Simulation summary

Crystal; Symmetry; Method; Result
CuZnTe2; Pmc21, No. 26; GGA-PBE; energy of formation -0.21 eV/atom
HfAuGa; P-6m2, No. 187; GGA-PBE; "density 13.52 g/cm³; energy above competing phases -2 meV/atom; cohesive energy 4.54 eV/atom; states at Fermi level 0.52 per eV per atom"
GaAlAsSb; R3m, No. 160; r²SCAN; computed band gap 0.81 eV
Ta2CuAl5; P4/mmm, No. 123; r2SCAN+D3(BJ); density of states within about 0.2 eV of the Fermi level 0.480 states/eV per atom